BSe, sheet, two layers, turned 180°, Se over Se by LDA => binding energy per unit area between the two layers 0.059 J m-2